potassium silver barium fluoride (K4Ag6BaF24) (No. 1)
functional: r²SCAN
conventional cell volume (35 atoms): 599.5 Å³

Na8SeS3 (No. 221)
functional: GGA-PBEsol
conventional cell volume: 282.2 Å³
number of formula units Z: 1

manganese vanadium phosphide (MnVP2) (No. 164)
functional: MACE-MPA-0 (machine-learned potential)
conventional cell volume (Z = 1): 50.78 Å³

SnZnPSb (No. 24)
functional: GGA-PBEsol
conventional cell volume: 420.3 Å³
number of formula units Z: 4
volume per atom: 26.27 Å³

titanium cobalt silicide (TiCo6Si6) (No. 191)
functional: GGA-PBEsol
conventional cell volume (13 atoms): 148.1 Å³

C8H8I4 (No. 14)
functional: r2SCAN+rVV10+SOC
conventional cell volume: 603.9 Å³
number of atoms in the cell: 40

indium telluride (In3Te2) (No. 166)
functional: r²SCAN
conventional cell volume (hexagonal axes): 464.1 Å³
number of atoms in the cell: 15
volume per atom: 30.94 Å³

Ga3PAsSb (No. 36)
functional: HSE
conventional cell volume: 572.9 Å³
number of atoms in the cell: 24

MgC2O4·2H2O (No. 70)
functional: r2SCAN+rVV10
conventional cell volume (Z = 8): 1009 Å³

Ta3Mo (Cmmm)
functional: EAM (force field)
conventional cell volume (Z = 4): 277.3 Å³
volume per atom: 17.33 Å³

thallium mercury bromide (TlHg2Br5) (No. 63)
functional: r2SCAN+rVV10
conventional cell volume (32 atoms): 1017 Å³

Tl2H2I3Br (No. 42)
functional: TPSS
conventional cell volume: 1087 Å³
number of atoms in the cell: 32
volume per atom: 33.96 Å³

samarium nickel zinc oxide (Sm2NiZnO6) (No. 12)
functional: GGA-PBEsol
conventional cell volume (Z = 2): 217.0 Å³

Th2KTe2Se (No. 164)
functional: GGA-PBEsol
conventional cell volume: 190.3 Å³
number of formula units Z: 1

Na4CuCl5 (R3m)
functional: r²SCAN
conventional cell volume (hexagonal axes): 797.3 Å³
number of formula units Z: 3

intermetallic Sc4CoCu2Al (No. 166)
functional: r²SCAN
conventional cell volume (hexagonal axes, 24 atoms): 413.8 Å³
volume per atom: 17.24 Å³

Rh2CaGeP (No. 107)
functional: GGA-PBEsol
conventional cell volume (10 atoms): 164.3 Å³

CaB2GeO6 (R-3)
functional: TM
conventional cell volume (hexagonal axes): 302.6 Å³
number of atoms in the cell: 30

In2TeMoO8 (No. 65)
functional: GGA-PBEsol
conventional cell volume: 301.0 Å³
number of formula units Z: 2

lead tin selenide (Pb2SnSe3) (No. 65)
functional: MACE-MPA-0 (machine-learned potential)
conventional cell volume: 705.2 Å³
number of formula units Z: 4

aluminum gallium arsenide (AlGaAs2) (No. 156)
functional: LDA
conventional cell volume: 89.06 Å³
number of formula units Z: 1

PdNi3SiGe3 (Pm)
functional: MACE-MPA-0 (machine-learned potential)
conventional cell volume (Z = 1): 111.8 Å³

yttrium aluminum carbide (YAlC) (No. 63)
functional: r²SCAN
conventional cell volume: 214.9 Å³
number of atoms in the cell: 12

intermetallic Au2AgIn (No. 139)
functional: optB88-vdW
conventional cell volume (8 atoms): 151.6 Å³

Nb3Al2SeI13 (No. 1)
functional: r2SCAN+rVV10
conventional cell volume: 706.8 Å³
number of formula units Z: 1

A15 niobium stannide
functional: GGA-PBE
conventional cell volume (8 atoms): 150.8 Å³
volume per atom: 18.85 Å³

scandium tin carbide (Sc2SnC) (No. 194)
functional: r2SCAN+rVV10
conventional cell volume (Z = 2): 144.8 Å³

Ta3Ga2N (P4132)
functional: r²SCAN
conventional cell volume: 340.0 Å³
number of atoms in the cell: 24

iridium tin telluride (IrSnTe4) (No. 12)
functional: GGA-PBEsol
conventional cell volume (12 atoms): 325.6 Å³
volume per atom: 27.14 Å³

intermetallic Fe7Ni3 (No. 12)
functional: EAM (force field)
conventional cell volume (Z = 2): 230.5 Å³

intermetallic Zr3TiFe2Al6 (No. 160)
functional: EAM (force field)
remark: doubtful: it relaxed to a cell whose proportions differ from the given one's by over 8%
conventional cell volume (hexagonal axes): 604.0 Å³
number of formula units Z: 3

cubic lanthanum titanium trioxide
functional: MACE-MPA-0 (machine-learned potential)
conventional cell volume (5 atoms): 62.01 Å³